According to HSE06, monoclinic Ag$_2$Au$_2$SeS (Pm) has a unit cell volume of 155.7 Å³, a number of atoms in the cell of 6 and a volume per atom of 25.96 Å³. At the LDA level, orthorhombic CdHg$_2$Te$_3$ (C222) shows a volume of the unit cell of 802.8 Å³ and a number of atoms in the cell of 24. At the HSE06+D3 level, rhombohedral Al$_2$S$_3$ (R$\bar{3}$c) shows a unit cell volume (hexagonal axes) of 496.2 Å³ and a number of atoms in the cell of 30. At the r2SCAN+rVV10 level, Cu2HgSnTe4 (Cmcm) shows a unit cell volume (32 atoms) of 1003 Å³. At the PBEsol level, orthorhombic VWSi$_2$ (Pmn2$_1$) shows a volume of the unit cell of 213.6 Å³, a number of atoms in the cell of 16 and a volume per atom of 13.35 Å³. According to r2SCAN, orthorhombic MgNi$_2$Pt$_9$Zn$_4$ (Pmmm) has a volume of the unit cell of 227.2 Å³ and a number of atoms in the cell of 16. At the r2SCAN level, monoclinic TiTaN (P2$_1$/m) shows a cell volume V (Z = 2) of 76.92 Å³ and a volume per atom of 12.82 Å³. At the PET-OMat-S (machine-learned potential) level, hexagonal Co$_6$PtNi (P$\bar{6}$m2) shows a unit cell volume (8 atoms) of 92.08 Å³. According to PBE+U, CdCr2Si2O8 (P-3c1) has a cell volume V of 359.3 Å³, a number of formula units Z of 2 and a volume per atom of 13.82 Å³. At the r2SCAN level, Ru2TiSi (Fm-3m) shows a cell volume V (Z = 4) of 211.7 Å³. According to PBEsol, orthorhombic MnFe$_3$Ni$_2$Ge$_2$ (Fmmm) has a volume of the conventional unit cell of 366.4 Å³, a number of formula units Z of 4 and a volume per atom of 11.45 Å³. According to BEEF-vdW, rhombohedral NbS$_2$ (R$\bar{3}$m) has a unit cell volume (hexagonal axes) of 191.5 Å³ and a number of atoms in the cell of 9. According to r2SCAN+rVV10, tetragonal CsGaI$_4$ (I$\bar{4}$) has a unit-cell volume of 518.3 Å³, a number of atoms in the cell of 12 and a volume per atom of 43.19 Å³. According to r2SCAN+rVV10+SOC, tetragonal CsSn$_2$F$_5$ (I4/mmm) has a conventional cell volume of 287.4 Å³ and a number of formula units Z of 2. At the r2SCAN+rVV10 level, orthorhombic Mg$_4$TeSe$_3$ (Pmn2$_1$) shows a cell volume (16 atoms) of 443.7 Å³ and a volume per atom of 27.73 Å³. According to r2SCAN, rhombohedral CaRuO$_3$ (R$\bar{3}$c) (remark: doubtful) has a unit cell volume (hexagonal axes, Z = 6) of 342.5 Å³. According to r2SCAN, cubic Nd$_2$Sn$_2$O$_7$ (Fd$\bar{3}$m) has a volume of the conventional unit cell of 1196 Å³, a number of formula units Z of 8 and a volume per atom of 13.59 Å³. At the r2SCAN+rVV10 level, rhombohedral AlGeSe (R$\bar{3}$m) shows a cell volume V (hexagonal axes, Z = 12) of 875.9 Å³. At the PBE level, orthorhombic Ti$_4$ZrN$_5$ (Immm) shows a unit cell volume of 202.8 Å³ and a number of formula units Z of 2. According to PBEsol, CsKH2 (R-3m) has a conventional cell volume (hexagonal axes, 12 atoms) of 312.1 Å³. According to SOGGA, Sr2ZnSb2 (Cmc21) has a unit cell volume (Z = 4) of 615.3 Å³. According to WC, matlockite-type BaFBr (P4/nmm) has a unit cell volume of 144.5 Å³ and a number of atoms in the cell of 6. According to HSE06, triclinic CdSc$_2$SeTe$_3$ (P1) has a unit cell volume (Z = 1) of 250.1 Å³ and a volume per atom of 35.73 Å³. According to r2SCAN, rhombohedral Rb$_2$InBiCl$_6$ (R3) has a cell volume (hexagonal axes) of 1057 Å³ and a number of formula units Z of 3.